Calculated properties

- PdCu2Zn5 (I4/mmm): DFT (r2SCAN) net moment per formula unit 0.00 μB
- CoRu2Si3 (P2_12_12_1): DFT (r2SCAN) net magnetic moment 1.04 μB per formula unit